{"compound": "MgZn2S3", "space_group": "Cmc21, #36", "system": "Co(i)", "method": "the study of a defect in DD-RSH-CAM (with r2SCAN's lattice and size correction)", "donor level below the CBM (DD-RSH-CAM) [eV]": 0.23, "min(ET − EV, EC − ET) for the deepest defect level in DD-RSH-CAM [eV]": 1.80}
{"compound": "berndtite (stannic sulfide)", "space_group": "P-3m1, #164", "system": "O(i)", "method": "the study of a defect in DD-RSH-CAM (with r2SCAN+rVV10's lattice and size correction)", "donor level below the CBM (DD-RSH-CAM) [eV]": 1.77, "min(ET − EV, EC − ET) for the deepest defect level in DD-RSH-CAM [eV]": 1.01}
{"compound": "MgCdSi2P4", "space_group": "I-4", "system": "interstitial H", "method": "the study of a defect in DD-RSH-CAM (with r2SCAN's lattice and size correction)", "donor level below the CBM (DD-RSH-CAM) [eV]": 0.54, "DD-RSH-CAM acceptor transition level of the defect relative to the valence band maximum [eV]": 1.67, "min(ET − EV, EC − ET) for the deepest defect level in DD-RSH-CAM [eV]": 0.54, "formation energy of interstitial H⁺ with the Fermi level at the valence band maximum (DD-RSH-CAM, H2 gas reference) [eV]": 0.23}